Simulation summary

## wurtzite Si0.5Ge0.5 [P63mc]
RPA@r2SCAN results
mixing enthalpy (reference states: Si and Ge, both in space group P63/mmc): 5.671 meV atom⁻¹